Simulation summary

Crystal, Symmetry, Method, Result
Au7Sc22Sm4, R-3, r2SCAN, density 6.38 g/cm³; energy above competing phases 54 meV/atom; states at Fermi level 0.74 per eV per atom
Zn2SSe, P3m1, HSE06@PBE, computed band gap 2.52 eV
Ba2PRu, P4/nmm, r2SCAN, net moment 0.14 μB per atom
FeCoRh3Sn, I4/mmm, r2SCAN, density 10.49 g/cm³; energy above competing phases 27 meV/atom; cohesive energy 5.07 eV/atom; states at Fermi level 0.69 per eV per atom